First-principles data

At the DFT-r2SCAN level, the (10-10) surface of Ti3CrC2As2 in P3m1 (ending in As (out of Ti2As) over TiCr (out of TiCrAs) and 2 C) shows a workfunction of 4.71 eV. At the DFT-r2SCAN level, hexagonal Y$_{3}$Mg$_{3}$Ir$_{2}$Ag in P-62m, hexagonal shows a main component V$_{zz}$ of the EFG tensor at Ag of 3.98 ×10²¹ V/m² and an EFG asymmetry parameter η at the Ag site of 0.00.